[r²SCAN+rVV10] C8H24Br2N4 [P21/c]: electron effective mass for density of states calculations = 1.3 m_0, effective density of states in the conduction band at 300 K = 3.8e+19 cm^-3, energy separation to the next conduction band = 0.17 eV, valence-band hole effective mass = 5.3 m_0, valence band DOS mass = 6.4 m_0, effective density of states at the valence band edge at 300 K = 4.1e+20 cm^-3